r2SCAN run on BaSr3Nb2Mo2O12 (P222) finished: unit cell volume = 263.2 Å³, number of atoms in the cell = 20
PBEsol+D4 run on Na2MgSiSe4 (I-42m, tetragonal) finished: unit cell volume (Z = 2) = 351.1 Å³